Calculated properties

Task: estimate the DFT (r2SCAN) result for PdCuZn4 (space group C2/m) (remark: metallic, and in good metals electrons carry most of the heat).
Answer: electronic thermal conductivity from the Wiedemann–Franz law at room temperature 110 W/m·K, ratio of bulk modulus to shear modulus 4.05, longitudinal sound velocity vL 4.39 km s⁻¹, sound velocity vT (shear mode) 1.89 km s⁻¹, average acoustic velocity 2.14 km s⁻¹, Debye temp. 268 K and minimal lattice thermal conductivity (k_min) 0.80 W/m·K

Q: What does DFT (r2SCAN) give for MoSi2-type PdTi2 (space group I4/mmm, no. 139) (at 300 K) (remark: metallic, and in good metals electrons carry most of the heat; the lattice part leaves out scattering by electrons, so may be too high)?
A: The electronic thermal conductivity from the Wiedemann–Franz law at room temperature is 47 W/m·K, the κL is 10 W/m·K, the lattice thermal conductivity κ_pure of isotopically pure material is 10 W/m·K, the lattice thermal conductivity at a crystallite size of 100 nm is 6.0 W/m·K, the phonon thermal diffusivity Dph is 4.1 mm²/s, the CV/V is 2.41 MJ/(m³ K) and the heat-capacity-weighted anharmonic linewidth-to-frequency ratio in percent is 1.5.